## BeGe2N4Zn (Pc, No. 7)
r²SCAN results
conventional cell volume (Z = 2): 163.8 Å³

## AlGa3P3Sb (Cm, No. 8)
PET-OMAD-S (machine-learned potential) results
conventional cell volume: 352.8 Å³
number of formula units Z: 2